Simulation summary

* SrLa<sub>2</sub>Ir<sub>9</sub> (R-3m): DFT-r2SCAN cell volume V (hexagonal axes, 36 atoms) 668.2 Å³
* TlAuBr<sub>6</sub> (P-1): r2SCAN+rVV10 cell volume 254.6 Å³, number of atoms in the cell 8
* Sc4Ti3O12 (R-3): DFT-r2SCAN unit cell volume (hexagonal axes, 57 atoms) 607.1 Å³, volume per atom 10.65 Å³
* FeAs<sub>3</sub> (Im-3): DFT-r2SCAN cell volume (Z = 8) 574.4 Å³
* Zr<sub>3</sub>SSe<sub>5</sub> (P3m1): rVV10 unit cell volume 230.1 Å³, number of formula units Z 1
* WMoSeTe3 (P3m1): rev-vdW-DF2 unit cell volume 144.6 Å³, number of atoms in the cell 6
* Cs<sub>2</sub>VSe<sub>3</sub> (Cmcm): DFT-r2SCAN unit cell volume 829.4 Å³, number of formula units Z 4, volume per atom 34.56 Å³
* Ga<sub>2</sub>SiO<sub>5</sub> (Pnma): r2SCAN+rVV10 unit cell volume 356.8 Å³, number of formula units Z 4
* CaTiV2O7 (Pnma): r2SCAN+U volume of the unit cell (44 atoms) 574.2 Å³
* Zr<sub>2</sub>Nb<sub>4</sub>FeAs<sub>2</sub> (Amm2): DFT-PBEsol cell volume 305.2 Å³, number of atoms in the cell 18
* CaRu<sub>3</sub>SnGe (P-6m2): DFT-HSE06 (remark: doubtful) unit cell volume 111.5 Å³, number of formula units Z 1
* HfNi<sub>2</sub>Ga (Fm-3m): DFT (LDA) unit cell volume (16 atoms) 210.1 Å³, volume per atom 13.13 Å³
* LiCu<sub>3</sub> (R-3m): DFT-r2SCAN unit cell volume (hexagonal axes, 12 atoms) 138.3 Å³
* Na2OsVO6 (C2/m): DFT-HSE06 conventional cell volume (20 atoms) 209.4 Å³
* Sn<sub>3</sub>Ge<sub>4</sub>SeTe<sub>6</sub> (C2/m): PET-OMat-S (machine-learned potential) cell volume (28 atoms) 815.6 Å³, volume per atom 29.13 Å³
* elemental sulfur (P2<sub>1</sub>/c): rev-vdW-DF2 volume of the unit cell 670.7 Å³, number of atoms in the cell 28
* Ge<sub>2</sub>AsP (Pnma): r2SCAN+D4 conventional cell volume 373.8 Å³, number of formula units Z 4
* CuIn<sub>2</sub> (Fm-3m): DFT-r2SCAN volume of the unit cell 249.5 Å³, number of formula units Z 4, volume per atom 20.79 Å³
* TaNi<sub>2</sub>In (Fm-3m): HSE12s volume of the unit cell 227.7 Å³, number of atoms in the cell 16
* HfV<sub>2</sub>Rh<sub>9</sub> (P-3m1): DFT-r2SCAN unit-cell volume 167.6 Å³, number of formula units Z 1
* RuNiGaSi (Pmmm): PET-OMat-S (machine-learned potential) unit-cell volume (Z = 1) 50.67 Å³, volume per atom 12.67 Å³
* zinc-blende GaBi (F-43m): r2SCAN+rVV10 volume of the conventional unit cell 252.2 Å³, number of formula units Z 4, volume per atom 31.52 Å³
* ZrTiGe<sub>2</sub> (R-3m): PET-OMAD-S (machine-learned potential) volume of the unit cell (hexagonal axes) 218.3 Å³, number of atoms in the cell 12, volume per atom 18.20 Å³
* palladium (Fm-3m): MACE-MPA-0 (machine-learned potential) volume of the unit cell 62.08 Å³, number of atoms in the cell 4, volume per atom 15.52 Å³
* Ba<sub>4</sub>In<sub>2</sub>Te<sub>2</sub>Se<sub>5</sub> (P4/mbm): DFT-r2SCAN conventional cell volume (26 atoms) 862.4 Å³
* Ag<sub>3</sub>TeF (R3): PBEsol+D3 (remark: doubtful: it relaxed to a cell whose proportions differ from the given one's by over 8%) unit-cell volume (hexagonal axes) 281.7 Å³, number of atoms in the cell 15
* Ti4InGa (C2/m): SevenNet-0 (machine-learned potential) (remark: doubtful: it relaxed to a cell whose proportions differ from the given one's by over 8%) cell volume V (12 atoms) 210.9 Å³
* cubic barium zirconium oxide: DFT-r2SCAN unit-cell volume (5 atoms) 74.42 Å³
* La<sub>3</sub>Al<sub>2</sub>Sn<sub>2</sub> (Immm): DFT-r2SCAN cell volume (Z = 2) 409.4 Å³
* LiAgP<sub>2</sub>S<sub>6</sub> (C2/m): r2SCAN+rVV10 unit cell volume (Z = 4) 828.8 Å³, volume per atom 20.72 Å³
* Rb<sub>2</sub>KIrCl<sub>6</sub> (I4/m): DFT-r2SCAN conventional cell volume (20 atoms) 581.5 Å³
* B2 caesium bromide: SevenNet-0 (machine-learned potential) volume of the unit cell 84.90 Å³, number of atoms in the cell 2